When monoclinic LaAgGe₂S₆ [C2/c] is calculated with r2SCAN, the average Bader volume of Ag is 22.3 Å³, the average Bader volume of La is 21.7 Å³, the average Bader volume of Ge is 13.3 Å³ and the average Bader volume of S is 28.5 Å³.
When Sc3Rh2Ga3Ge [P-62m] is calculated with r2SCAN, the average Bader volume of Sc is 11.0 Å³, the average Bader volume of Rh is 24.1 Å³, the average Bader volume of Ga is 17.6 Å³ and the average Bader volume of Ge is 21.0 Å³.
When monoclinic SrAg₂Br₄ [C2/m] is calculated with r2SCAN+rVV10, the average Bader volume of Ag is 22.2 Å³, the average Bader volume of Sr is 19.6 Å³ and the average Bader volume of Br is 37.4 Å³.
We ran r2SCAN on tetragonal Ir₂TiGe [I4/mmm] and found that its average Bader volume of Ir is 18.1 Å³, its average Bader volume of Ti is 8.6 Å³ and its average Bader volume of Ge is 12.7 Å³.